PET-OMat-S (machine-learned potential) run on SnSi3Ge4 [#8] finished: unit cell volume = 380.8 Å³, number of formula units Z = 2, volume per atom = 23.80 Å³
PET-OMat-S (machine-learned potential) run on In2CdSiN4 [#121] finished: unit-cell volume = 224.7 Å³, number of formula units Z = 2, volume per atom = 14.04 Å³
DFT-r2SCAN run on YCuSi [P63/mmc] finished: unit cell volume (6 atoms) = 111.7 Å³, volume per atom = 18.61 Å³
DFT-r2SCAN run on SmPd6In [I4/mmm] finished: unit cell volume (32 atoms) = 539.8 Å³
DFT-PBEsol run on MgFePt2 [Pmmm] finished: cell volume V (Z = 1) = 57.66 Å³
r2SCAN+rVV10 run on GeS (germanium(II) sulfide) [#156] finished: unit-cell volume (2 atoms) = 47.14 Å³
DFT-r2SCAN run on NbMnRh2 [Fm-3m] finished: unit cell volume (16 atoms) = 241.3 Å³
r2SCAN+rVV10 run on PdNi3Sb3 [#166] finished: unit-cell volume (hexagonal axes, Z = 24) = 2848 Å³
DFT (LDA) run on NiAs-type titanium monoarsenide finished: unit cell volume (4 atoms) = 66.86 Å³
DFT-PBEsol run on BiGaRbH [#156] finished: unit-cell volume (Z = 1) = 108.4 Å³, volume per atom = 27.09 Å³
DFT-r2SCAN run on SnTl2SeS2 [#12] finished: unit cell volume = 701.0 Å³, number of atoms in the cell = 24, volume per atom = 29.21 Å³
DFT-PBEsol run on Ga4AgCuAs2Te4 [#21] finished: conventional cell volume (24 atoms) = 632.8 Å³, volume per atom = 26.36 Å³
DFT-PBEsol run on Al3PAs2 [#44] finished: cell volume = 265.3 Å³, number of formula units Z = 2, volume per atom = 22.11 Å³
GFN1-xTB (tight binding) run on InB5As6 [#38] (remark: doubtful: it relaxed to a cell whose proportions differ from the given one's by over 8%) finished: unit-cell volume = 419.9 Å³, number of formula units Z = 2
BEEF-vdW run on Zn2Cd2MgO5 [#8] finished: volume of the unit cell = 284.8 Å³, number of formula units Z = 2
HSE06+D3 run on Ne (neon) [#229] (remark: doubtful: two programs disagree under rVV10) finished: unit-cell volume = 37.77 Å³, number of atoms in the cell = 2
r2SCAN-L run on Ir2Ti2Ca [#139] finished: unit-cell volume (10 atoms) = 195.4 Å³, volume per atom = 19.54 Å³
PBEsol+D3 run on La2MgCaO5 [#71] finished: unit cell volume (18 atoms) = 258.7 Å³
DFT-HSE06 run on Al2ZnS2TeSe [#1] finished: unit cell volume (Z = 1) = 169.3 Å³
DFT-HSE06 run on Mg5SeS4 [#166] finished: cell volume (hexagonal axes) = 543.0 Å³, number of formula units Z = 3, volume per atom = 18.10 Å³
r2SCAN+rVV10 run on Pb2GeI2Cl4 [#139] finished: unit-cell volume = 503.5 Å³, number of atoms in the cell = 18
DFT-PBEsol run on Sc2InAgSe4 [P2/m] finished: volume of the unit cell = 180.6 Å³, number of formula units Z = 1, volume per atom = 22.57 Å³
DFT-r2SCAN run on Al3InIr2Ca2 [#8] finished: unit cell volume = 329.3 Å³, number of formula units Z = 2
DFT-r2SCAN run on CuTa [#63] finished: cell volume = 118.4 Å³, number of formula units Z = 4
PBE+D3 run on AgBr (silver monobromide) [#216] finished: unit cell volume = 238.8 Å³, number of formula units Z = 4
DFT-r2SCAN run on Fe7PdSe16 [R-3] finished: conventional cell volume (hexagonal axes, Z = 3) = 1188 Å³
DFT-r2SCAN run on low-barium disilicate finished: cell volume = 483.5 Å³, number of formula units Z = 4
DFT-r2SCAN run on Ni4CoZr [#216] finished: unit cell volume (24 atoms) = 297.1 Å³
r2SCAN+rVV10 run on SnCuAg2Se3S [#8] finished: unit cell volume = 385.3 Å³, number of atoms in the cell = 16
DFT-PBE run on hexagonal divanadium nitride finished: unit-cell volume (9 atoms) = 94.92 Å³
r2SCAN+rVV10 run on BaIn2Se4 [Cccm] finished: cell volume = 873.3 Å³, number of formula units Z = 4
SevenNet-l3i5+D3(BJ) (machine-learned potential) run on H4PF [#186] finished: unit cell volume = 235.6 Å³, number of atoms in the cell = 12, volume per atom = 19.64 Å³